Computed values

Crystal & Space group & Functional & Mean ε2 over 800–2500 nm (interband only, no Drude term) \\
\hline
In2AsSe & P4/mmm & DFT-r2SCAN & 3.4 \\
La2Ni4AlP3 & P-4m2 & DFT-r2SCAN & 23 \\
MgPt6In & P4/mmm & DFT-r2SCAN & 34 \\
ZrSb & P6_3/mmc & r2SCAN+rVV10 & 23 \\
Ir4La3Si4 & Immm & DFT-r2SCAN & 34 \\
YSb2 & C2/m & r2SCAN+rVV10 & 24 \\
Nb4Ta3Ti & P4/mmm & DFT-r2SCAN & 24 \\